Calculated properties

| crystal | space group | method | result |
|---|---|---|---|
| FeGaGe | Fddd | DFT (r2SCAN) | stiffness coefficient c44 42.8 GPa; stiffness coefficient c55 69.0 GPa; stiffness coefficient c66 67.5 GPa |
| MgAl2TeSe3 | P1 | r2SCAN+rVV10 | stiffness coefficient c11 54.8 GPa; stiffness coefficient c12 25.1 GPa; stiffness coefficient c13 33.2 GPa; stiffness coefficient c22 54.6 GPa; stiffness coefficient c23 32.6 GPa; stiffness coefficient c33 53.0 GPa |